r2SCAN+rVV10 predicts that monoclinic ZnCdAs2O7 [Cc] has a hole effective mass (harmonic mean over directions) of 1.544 mₑ.
r²SCAN predicts that rhombohedral Mg3Y2O6 [R3m] (remark: doubtful) has a hole effective mass (harmonic mean over directions) of 4.078 mₑ.
rMS-RPBEl gives Ba3As2N [P-62m] (remark: doubtful) a hole effective mass (harmonic mean over directions) of 2.662 mₑ.
optB88-vdW+U gives rhombohedral Mn3MoO6 [R-3] a hole effective mass (harmonic mean over directions) of 1.962 mₑ, a highest spin moment of any atom of 4.578 μB and a median of the optical transition energies of 4.121 eV.